Simulation summary

r2SCAN+U gives Mn2P3O10 (P21/m) a nearest neighbours (P–O) of 1.49 Å and a nearest neighbours (Mn–O) of 1.96 Å.
hybrid DFT (HSE06) predicts that Mg$_{3}$Cd$_{5}$Se$_{4}$Te$_{4}$ (R3m) has a calculated band gap of 1.34 eV.
DFT (r2SCAN) predicts that calcium tin oxide (P2$_{1}$/c) has an electron Frohlich coupling of 1.79, an electron polaron binding of 114 meV, an electron polaron mass of 0.53 m_e and a mean longitudinal polar phonon of 62 meV.
PBEsol + spin-orbit coupling gives CaLaSn2 (Amm2) a superconducting temperature at other mu star (0.10) of 0.33 K and a superconducting temperature at other mu star (0.16) of 0.00 K.
DFT (r2SCAN) gives GaNaRb$_{2}$O$_{3}$ (C2/m) a distance to the next valence band of 0.04 eV.
hybrid DFT (HSE06) gives a (101)-oriented surface of KSnC$_{2}$O$_{4}$F (P2$_{1}$/c) (terminated by 2 O (out of 3 O) over SnC, C, O (out of 3 O) and OF, from the bulk band edges) a surface electron affinity of 2.79 eV.
r2SCAN+U predicts that Mn$_{2}$CoBa$_{3}$O$_{9}$ (C2/m) has an electrons per atom (filled shells, O 2p) of 5.1 and a band centre from the valence band top (filled shells, O 2p) of -2.32 eV.
DFT (r2SCAN) gives TiGeO4 (I-4m2) (+1% biaxial strain in the (001) plane) a lowest optical phonon at the zone centre (negative if imaginary) of 190.3 cm⁻¹, a mean lattice thermal conductivity at 300 K of 21.18 W/(m K), a lattice thermal conductivity across the c axis at 300 K of 22.64 W/(m K), a lattice thermal conductivity along the c axis at 300 K of 18.25 W/(m K) and a mean lattice thermal conductivity at 300 K with a single isotope of each element of 21.53 W/(m K).
DFT (PBEsol) gives Mo$_{2}$NiSi$_{2}$ (C2/m) a density of states within about 0.2 eV of the Fermi level of 0.590 states/eV per atom.
DFT (r2SCAN) gives Mo$_{15}$V (Cmmm) an absorption of a small sphere in water (400 to 700 nm) of 9.1 μm²/μm³ and an absorption of a small sphere in water (700 to 1350 nm) of 4.2 μm²/μm³.
DFT (r2SCAN) gives GaY$_{3}$C (Imma) an absorption of a small sphere in water (400 to 700 nm) of 13 μm²/μm³ and an absorption of a small sphere in water (700 to 1350 nm) of 4.2 μm²/μm³.
hybrid DFT (HSE06) gives a Ba-on-La substitution in non-crystalline La–Si–O (18.2 at.% La, 18.2 at.% Si and 63.6 at.% O) (mean over sites) (remark: this method missed its lab check; a learned potential made the glass) a vertical level above valence band (charge 0 to -1) of 3.05 eV and a vertical level below conduction band (charge 0 to -1) of 2.83 eV.
DFT (r2SCAN) predicts that Co$_{12}$CaB$_{6}$ (R$\bar{3}$m) has a site moments (Ca) of -0.05 μB and a site moments (B) of -0.07 μB.
r2SCAN+rVV10 gives Sn$_{3}$AsSe$_{2}$ (C2/c) a colour CIELAB (L*) of 87, a colour CIELAB (a*) of -4, a colour CIELAB (b*) of 2 and a colour CIELAB (C*) of 5.
hybrid DFT (HSE06) gives AlCuSeS (I2$_{1}$2$_{1}$2$_{1}$) a calculated band gap of 2.63 eV.
DFT (r2SCAN) predicts that PtRh$_{2}$Sc (P4/mmm) has a plasma frequency of 6.08 eV, a rms Fermi velocity of 5.23 ×10⁵ m/s, a resistivity times mean free path of 7.46 ×10⁻¹⁶ Ω m², a lowest plasma frequency of 5.99 eV, a highest plasma frequency of 6.25 eV and a resistivity times mean free path along best axis of 7.39 ×10⁻¹⁶ Ω m².
r2SCAN+rVV10 gives RhGe2Te2Se2 (C2/m) a reflectance (450 nm) of 42 %, a reflectance (550 nm) of 44 %, a reflectance (633 nm) of 47 % and a reflectance (650 nm) of 46 %.
DFT (r2SCAN) gives CdNi (Fd$\bar{3}$m) a net moment of 0.23 μB per atom.
DFT (r2SCAN) predicts that CaNiPaS4 (P21/m) has a mean Bader basin volume (Ca) of 13.5 Å³, a mean Bader basin volume (Ni) of 11.5 Å³, a mean Bader basin volume (Pa) of 18.5 Å³ and a mean Bader basin volume (S) of 23.8 Å³.
r2SCAN+U predicts that VZrO$_{4}$ (P2/c) has a free path beyond which half of the heat is carried at 300 K by the Boltzmann equation in r2SCAN+U of 25.5 nm and a share of the heat-carrying phonons' scattering that is by four-phonon collisions at 300 K by the Boltzmann equation in r2SCAN+U of 4.0 %.
r2SCAN with HSE06 band edges gives the O self-interstitial in calcite-type zinc carbonate a transition level above valence band (+1/0) of 0.69 eV, a transition level below conduction band (+1/0) of 5.13 eV, a transition level above valence band (0/-1) of 2.64 eV, a transition level below conduction band (0/-1) of 3.19 eV, a transition level above valence band (-1/-2) of 2.84 eV and a transition level below conduction band (-1/-2) of 2.99 eV.
DFT (r2SCAN) predicts that Sn$_{4}$GeTe$_{5}$ (I4) has a hole mass (harmonic mean over directions) of 0.113 m_e.
r2SCAN+rVV10 gives the 119Sn Mössbauer parameters of SnCa$_{2}$Cs$_{3}$Cl$_{9}$ (P$\bar{3}$m1) an isomer shift against CaSnO3 or SnO2 (Sn) of 4.43 mm/s, a quadrupole splitting (Sn) of 0.02 mm/s, a field gradient Vzz (Sn) of -0.20 ×10²¹ V/m² and a field gradient's asymmetry (Sn) of 0.00.
HSE06 + spin-orbit coupling gives p-type transport in Ag$_{2}$GeS$_{3}$ (Cmc2$_{1}$) a Seebeck coefficient at 600 K (doping 1e+18 per cm³) of 649 μV/K, a Seebeck coefficient at 600 K (doping 1e+19 per cm³) of 451 μV/K, a Seebeck coefficient at 600 K (doping 1e+20 per cm³) of 258 μV/K and a Seebeck coefficient at 600 K (doping 1e+21 per cm³) of 110 μV/K.